Calculated properties

PBEsol with spin–orbit coupling predicts that hexagonal ScPtIn [P-62m, hexagonal] has a TCR at 300 K of 0.35 % per K, an electrical resistivity at 77 K of 12 μΩ·cm, a lowest 8 nm nanowire resistivity among the three axes at 300 K of 46 μΩ·cm, a current-weighted MFP at 300 K of 3.5 nm, a transport relaxation time τtr (Drude model, 300 K) of 7.3 fs and an electronic thermal conductivity LσT at 300 K (Wiedemann–Franz) of 12 W/(m K).
PBEsol predicts that orthorhombic Sc4OSe3 [Cmmm, orthorhombic] (remark: doubtful: the average over energy may be far from the value at the Fermi level itself, and can even change the other way) has a DOS within ~0.2 eV of EF of 0.428 states/eV per atom.
r2SCAN predicts that cubic mercuric fluoride [Fm-3m, cubic] has a distance between the nearest mercury and fluorine atoms of 2.40 Å.
GAM predicts that cubic Sc2GeTe4 [Fd-3m, cubic] has a bulk modulus K of 34 GPa.
r2SCAN predicts that orthorhombic Ca5As2OS [Cmc21, orthorhombic] has a distance between the nearest calcium and oxygen atoms of 2.21 Å, a distance between the nearest calcium and sulfur atoms of 2.74 Å and a distance between the nearest calcium and arsenic atoms of 2.98 Å.
HSE06 predicts that a Cu antisite on the Al site in tetragonal AgCuAl2Se4 [I-42m, tetragonal] has a (1−/2−) CTL above the VBM of 0.89 eV and a (1−/2−) CTL below the CBM of 0.86 eV.
r2SCAN predicts that trigonal YMgCuP2 [P3m1, trigonal] has a peak electromechanical coupling k² of the shear thickness mode of 23.4 %, a highest e31,f under substrate clamping of 1.63 C m⁻² and a highest figure of merit for piezoelectric energy harvesting of 13.3 GPa.
r2SCAN with spin–orbit coupling gives orthorhombic NaTa3N5 [Cmcm, orthorhombic] (remark: The undoped crystal's own electrons and holes change the coefficient by 10 μV/K or more up to 10²¹ per cm³ at 300 K, up to 10²¹ at 600 K and up to 10²¹ at 900 K, and the second set's often at heavier doping and lower temperature too. Those values hang on the overlap, and on giving electrons and holes the same relaxation time. r2SCAN can close a real gap. HSE06 gives these bands no gap) a conductivity-to-relaxation-time ratio (undoped, a direction, 300 K) of 130 ×10¹⁸ per Ω m s, a conductivity-to-relaxation-time ratio (undoped, a direction, 600 K) of 130 ×10¹⁸ per Ω m s, a conductivity-to-relaxation-time ratio (undoped, a direction, 900 K) of 120 ×10¹⁸ per Ω m s, an undoped conductivity σ along lattice vector b divided by scattering time τ at 300 K of 110 ×10¹⁸ per Ω m s, an undoped conductivity σ along lattice vector b divided by scattering time τ at 600 K of 110 ×10¹⁸ per Ω m s and an undoped conductivity σ along lattice vector b divided by scattering time τ at 900 K of 110 ×10¹⁸ per Ω m s.